LuMn3CoB (lutetium manganese cobalt boride) (space group P6/mmm, No. 191) by r²SCAN => magnetic moment 9.96 μB per formula unit
Ge2VO6 (space group Pmn21) by r2SCAN+U => magnetic moment 0.00 μB per formula unit
NaSrMoN3 (sodium strontium molybdenum nitride) (space group Cc, No. 9) by BEEF-vdW => magnetic moment 0.00 μB per formula unit
κ-Ga2O3 (space group Pna21, No. 33) by r²SCAN => magnetic moment 0.00 μB per formula unit
FeBeSi (space group Fdd2) by r²SCAN => magnetic moment 0.00 μB per formula unit
Lu-Mg-In compound LuMg2In (space group P4/mmm, No. 123) by r²SCAN => magnetic moment 0.00 μB per formula unit
NiSnO3 (nickel tin oxide) (space group R-3, No. 148) by optPBE-vdW (remark: other calculations of this phase find no net moment) => magnetic moment 2.0 μB per formula unit
DyBi2O4Cl (space group P4/mmm, No. 123) by r²SCAN (remark: 4f moments left out) => magnetic moment 0.00 μB per formula unit
IrCo3Ni (space group Cm) by HSEsol (remark: another spin order may be lower) => magnetic moment 7.54 μB per formula unit
Ru3OsSi4 (ruthenium osmium silicide) (space group Im-3m, No. 229) by GGA-PBEsol => magnetic moment 0.00 μB per formula unit
Co-Ni-Cu compound CoNiCu2 (space group Pmmm, No. 47) by GGA-PBEsol (remark: another spin order may be lower) => magnetic moment 2.04 μB per formula unit
Tl3AsO4 (space group P63, No. 173) by r²SCAN => magnetic moment 0.00 μB per formula unit
Mn2Sb (manganese antimonide) (space group P4/nmm, No. 129) by GGA-PBE (remark: not the ground state) => magnetic moment 5.00 μB per formula unit
KIn4 (space group I4/mmm) by r²SCAN => magnetic moment 0.00 μB per formula unit
Cs2NiO3 (cesium nickel oxide) (space group Cmce, No. 64) by r²SCAN => magnetic moment 0.00 μB per formula unit
MnFe2S4 (manganese iron sulfide) (space group C2/m, No. 12) by HSE06 (remark: doubtful: the cells may be in different spin or electronic states, so their differences needn't come from the stated change; another spin order may be lower) => magnetic moment 4.97 μB per formula unit
BaCdOTe (space group R3m) by HSE06+D3 => magnetic moment 0.00 μB per formula unit
epsilon1-Cu3Ge (space group Pmmn, No. 59) by r²SCAN => magnetic moment 0.00 μB per formula unit
La10Se19 (space group P42/n) by r2SCAN+rVV10 => magnetic moment 0.00 μB per formula unit
Nb-Cu-Zn compound NbCuZn6 (space group Fm-3m, No. 225) by r²SCAN => magnetic moment 0.00 μB per formula unit
Rh40Be19Si21 (rhodium beryllium silicide) (space group P4/mmm, No. 123) by r²SCAN => magnetic moment 0.00 μB per formula unit
Mn3Fe2F12 (manganese iron fluoride) (space group P2, No. 3) by r2SCAN+U => magnetic moment 5.00 μB per formula unit
RbLaO2 (rubidium lanthanum oxide) (space group R-3m, No. 166) by GGA-PBE => magnetic moment 0.00 μB per formula unit
Dy-Au-Ga compound DyAu3Ga2 (space group P6/mmm, No. 191) by r²SCAN (remark: another spin order may be lower) => magnetic moment 4.52 μB per formula unit